Task: estimate the r²SCAN+U result for Ni3VO4(AsO4) (space group C2/m).
Answer: molar heat capacity at constant volume at 50 K 22 J/(mol K), molar heat capacity at constant volume at 100 K 87 J/(mol K), molar heat capacity at constant volume at 200 K 185 J/(mol K), molar heat capacity at constant volume at 298 K 237 J/(mol K), molar heat capacity at constant volume at 600 K 295 J/(mol K) and molar heat capacity at constant volume at 1000 K 313 J/(mol K)

Task: estimate the r²SCAN+rVV10 result for InSe (space group C2/m).
Answer: molar heat capacity at constant volume at 50 K 22.0 J/(mol K), molar heat capacity at constant volume at 100 K 37.2 J/(mol K), molar heat capacity at constant volume at 200 K 46.0 J/(mol K), molar heat capacity at constant volume at 298 K 48.0 J/(mol K), molar heat capacity at constant volume at 600 K 49.4 J/(mol K) and molar heat capacity at constant volume at 1000 K 49.8 J/(mol K)
Experimentally, InSe (phase not stated) has a heat capacity of 12.023 cal/(mol K) (298 K).

Task: estimate the r²SCAN+U result for NiSO4 (nickel sulphate) (space group Pmn21).
Answer: molar heat capacity at constant volume at 50 K 11.4 J/(mol K), molar heat capacity at constant volume at 100 K 39.0 J/(mol K), molar heat capacity at constant volume at 200 K 75.0 J/(mol K), molar heat capacity at constant volume at 298 K 96.6 J/(mol K), molar heat capacity at constant volume at 600 K 128.4 J/(mol K) and molar heat capacity at constant volume at 1000 K 141.0 J/(mol K)
In experiments on NiSO4 (Cmcm), the heat capacity is 97.7 J/(mol K) (298.15 K).

Q: What does r²SCAN give for Ag4Au4In (space group I4/mmm)?
A: The molar heat capacity at constant volume at 50 K is 133.2 J/(mol K), the molar heat capacity at constant volume at 100 K is 192.6 J/(mol K), the molar heat capacity at constant volume at 200 K is 216.0 J/(mol K), the molar heat capacity at constant volume at 298 K is 220.5 J/(mol K), the molar heat capacity at constant volume at 600 K is 223.2 J/(mol K) and the molar heat capacity at constant volume at 1000 K is 224.1 J/(mol K).

Q: What does r²SCAN give for rhombohedral LaGaO3 (space group R-3c)?
A: The molar heat capacity at constant volume at 50 K is 17.5 J/(mol K), the molar heat capacity at constant volume at 100 K is 45.5 J/(mol K), the molar heat capacity at constant volume at 200 K is 83.0 J/(mol K), the molar heat capacity at constant volume at 298 K is 100.5 J/(mol K), the molar heat capacity at constant volume at 600 K is 117.5 J/(mol K) and the molar heat capacity at constant volume at 1000 K is 122.0 J/(mol K).

Q: What does r²SCAN+rVV10 give for Sn2TeAt2 (space group R-3m)?
A: The molar heat capacity at constant volume at 50 K is 91.0 J/(mol K), the molar heat capacity at constant volume at 100 K is 114.0 J/(mol K), the molar heat capacity at constant volume at 200 K is 122.0 J/(mol K), the molar heat capacity at constant volume at 298 K is 123.5 J/(mol K), the molar heat capacity at constant volume at 600 K is 124.5 J/(mol K) and the molar heat capacity at constant volume at 1000 K is 124.5 J/(mol K).

Q: What does r²SCAN give for AgTaO2F2 (space group P21/m)?
A: The molar heat capacity at constant volume at 50 K is 37.2 J/(mol K), the molar heat capacity at constant volume at 100 K is 70.8 J/(mol K), the molar heat capacity at constant volume at 200 K is 105.6 J/(mol K), the molar heat capacity at constant volume at 298 K is 122.4 J/(mol K), the molar heat capacity at constant volume at 600 K is 141.0 J/(mol K) and the molar heat capacity at constant volume at 1000 K is 146.4 J/(mol K).

Task: estimate the r²SCAN result for CaCu6O8 (space group Fm-3m).
Answer: molar heat capacity at constant volume at 50 K 33 J/(mol K), molar heat capacity at constant volume at 100 K 106 J/(mol K), molar heat capacity at constant volume at 200 K 228 J/(mol K), molar heat capacity at constant volume at 298 K 291 J/(mol K), molar heat capacity at constant volume at 600 K 350 J/(mol K) and molar heat capacity at constant volume at 1000 K 364 J/(mol K)

Q: What does r²SCAN+rVV10 give for RhSeF (space group C2/m)?
A: The molar heat capacity at constant volume at 50 K is 12.9 J/(mol K), the molar heat capacity at constant volume at 100 K is 35.1 J/(mol K), the molar heat capacity at constant volume at 200 K is 59.4 J/(mol K), the molar heat capacity at constant volume at 298 K is 67.2 J/(mol K), the molar heat capacity at constant volume at 600 K is 72.9 J/(mol K) and the molar heat capacity at constant volume at 1000 K is 74.1 J/(mol K).

Q: What does r²SCAN give for Al2SiSe (space group I-42d)?
A: The molar heat capacity at constant volume at 50 K is 19.2 J/(mol K), the molar heat capacity at constant volume at 100 K is 45.6 J/(mol K), the molar heat capacity at constant volume at 200 K is 75.2 J/(mol K), the molar heat capacity at constant volume at 298 K is 86.8 J/(mol K), the molar heat capacity at constant volume at 600 K is 96.0 J/(mol K) and the molar heat capacity at constant volume at 1000 K is 98.4 J/(mol K).

Task: estimate the r²SCAN result for KErO2 (space group R-3m).
Answer: molar heat capacity at constant volume at 50 K 17.6 J/(mol K), molar heat capacity at constant volume at 100 K 43.2 J/(mol K), molar heat capacity at constant volume at 200 K 73.6 J/(mol K), molar heat capacity at constant volume at 298 K 85.6 J/(mol K), molar heat capacity at constant volume at 600 K 96.0 J/(mol K) and molar heat capacity at constant volume at 1000 K 98.4 J/(mol K)

Q: What does r²SCAN+U+rVV10 give for LiVCl4 (space group P-1)?
A: The molar heat capacity at constant volume at 50 K is 30.0 J/(mol K), the molar heat capacity at constant volume at 100 K is 77.4 J/(mol K), the molar heat capacity at constant volume at 200 K is 121.8 J/(mol K), the molar heat capacity at constant volume at 298 K is 136.2 J/(mol K), the molar heat capacity at constant volume at 600 K is 145.8 J/(mol K) and the molar heat capacity at constant volume at 1000 K is 148.2 J/(mol K).

Task: estimate the r²SCAN result for LiMgPdSn-type TiFeCoAl.
Answer: molar heat capacity at constant volume at 50 K 5.6 J/(mol K), molar heat capacity at constant volume at 100 K 33.2 J/(mol K), molar heat capacity at constant volume at 200 K 72.0 J/(mol K), molar heat capacity at constant volume at 298 K 85.6 J/(mol K), molar heat capacity at constant volume at 600 K 96.0 J/(mol K) and molar heat capacity at constant volume at 1000 K 98.4 J/(mol K)

Task: estimate the r²SCAN result for ZnBeSi2N4 (space group I-4).
Answer: molar heat capacity at constant volume at 50 K 5.6 J/(mol K), molar heat capacity at constant volume at 100 K 25.6 J/(mol K), molar heat capacity at constant volume at 200 K 73.6 J/(mol K), molar heat capacity at constant volume at 298 K 114.4 J/(mol K), molar heat capacity at constant volume at 600 K 168.8 J/(mol K) and molar heat capacity at constant volume at 1000 K 187.2 J/(mol K)

Q: What does r²SCAN give for LaNiSb (space group F-43m)?
A: The molar heat capacity at constant volume at 50 K is 34.2 J/(mol K), the molar heat capacity at constant volume at 100 K is 59.4 J/(mol K), the molar heat capacity at constant volume at 200 K is 70.5 J/(mol K), the molar heat capacity at constant volume at 298 K is 72.9 J/(mol K), the molar heat capacity at constant volume at 600 K is 74.4 J/(mol K) and the molar heat capacity at constant volume at 1000 K is 74.7 J/(mol K).

Q: What does r²SCAN give for Mn4Al3 (space group C2/m)?
A: The molar heat capacity at constant volume at 50 K is 27.3 J/(mol K), the molar heat capacity at constant volume at 100 K is 88.2 J/(mol K), the molar heat capacity at constant volume at 200 K is 142.8 J/(mol K), the molar heat capacity at constant volume at 298 K is 158.9 J/(mol K), the molar heat capacity at constant volume at 600 K is 170.8 J/(mol K) and the molar heat capacity at constant volume at 1000 K is 172.9 J/(mol K).